Computed values

C4H6Mn2O6 (space group P2_1/c, no. 14) | r2SCAN+U+rVV10 | elastic constant (C46): 6.4 GPa
spurrite Ca5Si2O8(CO3), hydrogen interstitial (H(i)) | hybrid DFT (HSE06) | transition level above valence band (+1/-1): 4.16 eV | transition level below conduction band (+1/-1): 2.23 eV